DFT results

According to PET-OMat-S (machine-learned potential), NiCo5Ge3 [P63/mcm] has a cell volume of 209.0 Å³ and a number of atoms in the cell of 18.
At the PET-MAD-S 1.6 (machine-learned potential) level, In4SnTe4 [#205] shows a unit-cell volume of 2488 Å³ and a number of formula units Z of 8.
At the SevenNet-l3i5 (machine-learned potential) level, TeMoO6 [#99] shows a conventional cell volume (8 atoms) of 114.3 Å³.
At the AM05 level, rock-salt SnAs [#225] shows a unit cell volume of 191.7 Å³, a number of formula units Z of 4 and a volume per atom of 23.96 Å³.
At the r2SCAN+rVV10 level, Cs3Bi2ScS6 [#12] shows a volume of the unit cell of 685.7 Å³ and a number of formula units Z of 2.
At the DFT-PBE level, Mn3Co3Ga2 [R-3m] (remark: doubtful) shows a volume of the conventional unit cell (hexagonal axes) of 293.2 Å³ and a number of formula units Z of 3.
According to SevenNet-0 (machine-learned potential), MgNi5P2 [Immm] has a volume of the unit cell of 197.3 Å³ and a number of atoms in the cell of 16.
At the SevenNet-0 (machine-learned potential) level, SbP3 [R3] (remark: doubtful: it relaxed to a cell whose proportions differ from the given one's by over 8%) shows a volume of the unit cell (hexagonal axes) of 286.8 Å³, a number of atoms in the cell of 12 and a volume per atom of 23.90 Å³.
At the DFT-PBEsol level, Ni2CuPb [#139] shows a unit cell volume (8 atoms) of 108.3 Å³ and a volume per atom of 13.54 Å³.
At the r2SCAN+rVV10 level, FeHfI6 [#163] shows a unit cell volume (16 atoms) of 583.4 Å³.
At the PBEsol+SOC level, half-Heusler ScPtSb [#216] shows a unit cell volume (Z = 4) of 251.2 Å³.
At the MACE-MPA-0 (machine-learned potential) level, ordered HgS0.5Se0.5 [#8] shows a unit cell volume (24 atoms) of 697.5 Å³.